DFT (PBEsol) run on TiAu3 (space group Pmmn) finished: formation energy = -0.38 eV atom⁻¹
HSE06 hybrid DFT run on Ag2 Cd1 Se3 Si1 Te1 (space group P1) finished: formation energy = -0.43 eV atom⁻¹
HSE06 hybrid DFT run on S7 Sn3 Te1 W1 (space group Pm) (remark: doubtful: it includes the strain energy of another functional's geometry) finished: formation energy = -0.27 eV atom⁻¹
r2SCAN meta-GGA run on Pd6InSb (space group P4/mmm) finished: formation energy = -0.46 eV atom⁻¹
r²SCAN+U run on Nb2 O4 Ti1 (space group P1) finished: formation energy = -2.69 eV atom⁻¹
HSE06 hybrid DFT run on Sn2P2Se6 (space group P21/c) finished: formation energy = -0.28 eV atom⁻¹
MACE-MPA-0 (machine-learned potential) run on Al4 Co1 Nb4 Pt3 (space group Pm) finished: formation energy = -0.58 eV atom⁻¹
DFT (PBEsol) run on Ca1 N4 Na1 (space group I41/amd) finished: formation energy = -0.34 eV atom⁻¹